Ba$_{2}$TeCl$_{2}$ (P$\bar{3}$m1)
functional: HSEsol
calculated band gap: 3.6 eV

Gd2Ru2O7 (Fd-3m), neutral Gd vacancy, Gd-rich
functional: r2SCAN
unrelaxed formation energy: 11.06 eV
change of net moment: 8 μB

CsBiZnTe$_{3}$ (Cmcm)
functional: r2SCAN shifted to the HSE06 gap with spin–orbit coupling
refractive index at long wavelengths: 3.61
electronic permittivity: 13.0
refractive index at 589 nm: 3.30
birefringence at long wavelengths: 1.311
birefringence at 589 nm: 1.428
onset of direct absorption at 1 per μm: 0.75 eV

Rh2Ir3S8 (C2/m)
functional: r2SCAN
colour CIELAB (L*): 71
colour CIELAB (a*): 1
colour CIELAB (b*): -1
colour CIELAB (C*): 2

amorphous Ti$_{0.7}$Zr$_{0.22}$Cu$_{0.08}$
functional: r2SCAN
remark: a learned potential made the glass; not converged
thermopower at 300 K: 3.0 μV/K

BiTeO$_{4}$ (C2), N$_{O}$ defect, Wyckoff site 4c, atomic coordinates 0.1, 0.3, 0.36
functional: r2SCAN with HSE06 band edges
zero phonon line (electron capture at charge 0): 2.44 eV
relaxation energy (electron capture at charge 0): 1.35 eV
mean phonon energy (electron capture at charge 0): 40 meV
lower bound on the Huang Rhys factor (electron capture at charge 0): 33.4
classical barrier to nonradiative capture (electron capture at charge 0): 0.22 eV
emission peak if radiative (electron capture at charge 0): 1.09 eV

B-type Sc2O3 (C2/m), Cl on O's site, site 2a at 0 0 0, in the growth that favours it most
functional: r2SCAN with HSE06 band edges
remark: further charges may be stable
formation energy with Fermi level at valence band top (charge +1): -2.33 eV

K$_{2}$HBO$_{2}$ (Cmc2$_{1}$)
functional: r2SCAN
electron mass (along c): 1.6 m_e
electron mass (along a): 2.2 m_e
electron mass (along b): 4.3 m_e

In$_{2}$GeTe$_{6}$ (C2/c)
functional: r2SCAN+rVV10
field gradient Vzz (In): 11.5 ×10²¹ V/m²
field gradient's asymmetry (In): 0.66
quadrupole coupling size (In): 214 MHz
highest NQR line (In): 34.4 MHz
field gradient Vzz (Ge): -3.71 ×10²¹ V/m²
field gradient's asymmetry (Ge): 0.29

Ti3Ni4Sb4 (I-42m)
functional: r2SCAN
mean on site force constant (Ti): 166 N/m
mean on site force constant (Ni): 166 N/m
mean on site force constant (Sb): 185 N/m

Pd(SeO3)2 (P21/c), at 300 K
functional: r2SCAN
median free path (heat carriers): 85 nm
median speed (heat carriers): 2.7 km/s
median lifetime (heat carriers): 27 ps

Sn$_{4}$Ge$_{2}$Se$_{3}$Te$_{3}$ (P2/m), under biaxial strain of -0.5% in the (001) plane
functional: LDA
volume: 26 Å³/atom

SnGeAsP (P3m1)
functional: r2SCAN+rVV10
calculated band gap with spin-orbit coupling: 0.00 eV

rhombohedral ordered In0.2Ga0.2Al0.6Sb (#160), R3m-type order, 7% pairs of dissimilar atoms
functional: PET-MAD-S 1.6 (machine-learned potential)
volume: 30 Å³/atom

KTl$_{2}$Rh$_{3}$F$_{12}$ (R$\bar{3}$m)
functional: r2SCAN
volume: 16 Å³/atom

AgZn$_{2}$GaSe$_{4}$ (I$\bar{4}$2m), V$_{Zn}$ defect
functional: HSE06
transition level above valence band (+2/0): 0.21 eV
transition level below conduction band (+2/0): 1.63 eV

C$_{24}$H$_{16}$Cu$_{2}$FeI$_{4}$N$_{8}$ (P$\bar{1}$)
functional: r2SCAN+rVV10
electron mass (along c): 1.1 m_e
electron mass (at 16° from [1−10]): 7.4 m_e
electron mass (at 20° from [110]): 13 m_e

Ca$_{2}$VO$_{3}$(AsO$_{4}$) (Cm)
functional: r2SCAN
elastic constant (C11): 155 GPa
elastic constant (C12): 52.5 GPa
elastic constant (C13): 66.4 GPa
elastic constant (C22): 110 GPa
elastic constant (C23): 73.6 GPa
elastic constant (C33): 119 GPa

Dy$_{2}$Ni$_{3}$Si$_{5}$ (Ibam)
functional: r2SCAN
colour CIELAB (L*): 75
colour CIELAB (a*): 0.00
colour CIELAB (b*): 0.00
colour CIELAB (C*): 0.00

K$_{2}$PbGeO$_{4}$ (Pmn2$_{1}$)
functional: r2SCAN shifted to the HSE06 gap
onset of direct absorption at 1 per μm: 4.42 eV
calculated onset above band gap: 0.01 eV
onset of direct absorption at 10 per μm: 4.62 eV
direct absorption at 589 nm: 0.00 per μm
efficiency of an ideal solar cell 0.5 μm thick by direct absorption: 0.0 %

K$_{3}$Li$_{5}$Bi$_{2}$ (P$\bar{3}$m1)
functional: PBEsol
formation energy: -0.4 eV/atom

PdSnSeS$_{2}$ (C2/m)
functional: r2SCAN
remark: doubtful: it includes the strain energy of another functional's geometry
formation energy: -0.4 eV/atom

BiScO3 (R3c), electrons
functional: r2SCAN with spin–orbit coupling
highest power factor over relaxation time (300 K): 9.9 ×10¹⁰ W/(m K² s)
highest power factor over relaxation time (600 K): 23 ×10¹⁰ W/(m K² s)
highest power factor over relaxation time (900 K): 33 ×10¹⁰ W/(m K² s)

SiAsTe$_{3}$ (R$\bar{3}$)
functional: HSE06
volume: 35 Å³/atom